Crystal & Symmetry & Theory & Critical temperature for superconductivity with Coulomb parameter μ* = 0.10 [K] & Critical temperature for superconductivity with Coulomb parameter μ* = 0.16 [K] \\
\hline
hexagonal Zr5Si3N & P6_3/mcm, No. 193 & r2SCAN & 1.0 & 0.23 \\
tetragonal Ti8CuAg3 & P4/mmm, No. 123 & r2SCAN & 0.22 & 0.00 \\
hexagonal Hf2GaN & P6_3/mmc, No. 194 & PBEsol + SOC & 0.34 & 0.00 \\
trigonal Hf2S & P-3m1, No. 164 & PBEsol + SOC & 0.00 & 0.00 \\
tetragonal TaGa2Al & I-4m2, No. 119 & PBEsol + SOC & 0.00 & 0.00 \\
cubic Zr6Ni16Ge7 & Fm-3m, No. 225 & r2SCAN & 0.00 & 0.00 \\
δ′-Ti2N & I4_1/amd, No. 141 & r2SCAN & 0.34 & 0.00 \\
orthorhombic Y3Ru4Si12 & Cmce, No. 64 & PBEsol & 2.7 & 0.75 \\
MoNiP2 & P63/mmc & r2SCAN & 0.00 & 0.00 \\
hexagonal La3TiSb5 & P6_3/mcm, No. 193 & r2SCAN & 0.27 & 0.00 \\
rhombohedral CoPtO2 & R-3m, No. 166 & r2SCAN & 0.00 & 0.00 \\
BaSrPdAg & Amm2 & r2SCAN & 0.00 & 0.00 \\
C15 CaPt2 & Fd-3m & PBEsol + SOC & 1.3 & 0.32 \\
tetragonal HfCuSi2 & P4/nmm, No. 129 & r2SCAN & 0.67 & 0.00 \\
B2 ZrOs & - & r2SCAN & 0.00 & 0.00 \\
L21 ScAu2Al & - & r2SCAN & 5.6 & 4.3 \\
tetragonal LaAgSb2 & P4/nmm, No. 129 & r2SCAN & 0.24 & 0.00 \\
epsilon-Cu3Sn & Pmmn & PBEsol + SOC & 0.00 & 0.00 \\
tetragonal Th2Tl & I4/mcm, No. 140 & r2SCAN & 0.51 & 0.00 \\
ZrNiBi & F-43m & r2SCAN & 3.6 & 1.7 \\
YRu3B2 & P6/mmm & r2SCAN & 4.7 & 2.3 \\